crystal; space group; method; result
Pd3MgB; #5; r2SCAN meta-GGA; "energy above hull 56 meV/atom; cohesive energy 4.52 eV/atom; states at Fermi level 0.23 per eV per atom; unenhanced Sommerfeld coefficient 2.70 mJ/(mol K²); density 8.48 g/cm³"
Pt4Pd4Rh; #139; r2SCAN meta-GGA; "energy above hull 23 meV/atom; cohesive energy 4.96 eV/atom; states at Fermi level 1.19 per eV per atom; unenhanced Sommerfeld coefficient 25.29 mJ/(mol K²); density 16.08 g/cm³; formation energy with spin-orbit coupling -0.016 eV/atom"
Rh3NiK2F12; #166; r2SCAN+U; "energy above hull 60 meV/atom; states at Fermi level 0.25 per eV per atom; unenhanced Sommerfeld coefficient 10.8 mJ/(mol K²); density 3.96 g/cm³"
FeAuZn; P4/nmm; r2SCAN meta-GGA; "energy above hull 89 meV/atom; cohesive energy 3.25 eV/atom; states at Fermi level 0.37 per eV per atom; unenhanced Sommerfeld coefficient 2.58 mJ/(mol K²); density 12.21 g/cm³; formation energy with spin-orbit coupling -0.067 eV/atom"